DFT results

| Crystal | Symmetry | Case | Theory | Result |
|---|---|---|---|---|
| A-type Tm2SiO5 | - | - | r2SCAN | root-mean-square displacement of Tm along one axis at 0 K 0.030 angstrom; root-mean-square displacement of Si along one axis at 0 K 0.039 angstrom; root-mean-square displacement of O along one axis at 0 K 0.055 angstrom |
| monoclinic InTeI | P21/c | - | r2SCAN+rVV10 | highest phonon frequency ω_max 198 cm^-1; highest LO phonon frequency at Γ 198 cm^-1; phonon band centre 96 cm^-1; equivalent Debye temperature for the first phonon frequency moment 183 K; maximum phonon gap 28 cm^-1; zero-point energy 17.8 meV/atom |
| KFe2PdBr8 | Cm | - | r2SCAN+U+rVV10 | volume 30.2 Å³ per atom |
| monoclinic Nb8V2Mo | C2/m | - | r2SCAN | Fermi-level DOS projected onto Nb 4d orbitals (per eV per Nb atom) 0.87; Fermi-level DOS projected onto V 3d orbitals (per eV per V atom) 1.22; Fermi-level DOS projected onto Mo 4d orbitals (per eV per Mo atom) 0.54 |
| Pd6AgSn | P4/mmm | - | r2SCAN | CIELAB lightness L* 82; CIELAB a* 0.00; b* coordinate in CIELAB colour space 4; metric chroma C*ab 4 |
| orthorhombic Sr2Rh5Ge4 | Fmmm | - | r2SCAN | resistivity–mean free path product along the worst axis 35.1 ×10⁻¹⁶ Ω m² |
| tetragonal Bi2OS2 | P4/nmm | Cr_Bi center, Wyckoff site 2c, atomic coordinates 0.25, 0.25, 0.09 | r2SCAN+rVV10 with HSE06 band edges | unpaired electron number in the q = +4 state 3 |
| orthorhombic Pt2AlO6 | Pnnm | - | r2SCAN | 5d orbital population per Pt atom (occupied states) 7.5; Pt 5d-band center vs. EF (occupied states) -4.38 eV; 3p orbital population per Al atom (occupied states) 0.6; Al 3p-band center vs. EF (occupied states) -5.37 eV; 2p orbital population per O atom (occupied states) 4.9; O 2p-band center vs. EF (occupied states) -4.14 eV |
| orthorhombic TiIrZn2 | Pmmn | - | r2SCAN | CIELAB lightness L* 78; CIELAB a* 4; b* coordinate in CIELAB colour space 3; metric chroma C*ab 5 |
| TaNbMnFe | F-43m | - | r2SCAN | absorptive part of the interband relative permittivity at 3 eV 23; absorptive part of the interband relative permittivity at 5 eV 17 |
| SrBi2O4(100) [C2/m] deposited on SrMg2Bi2(0001) [P-3m1] | - | - | r2SCAN+rVV10 with HSE06 band edges | band offset VBM(SrBi2O4) − VBM(SrMg2Bi2) -3.11 eV |
| La6NiRh2 | P21/c | - | r2SCAN | shortest La–Ni distance 2.68 angstrom; shortest La–Rh distance 2.84 angstrom |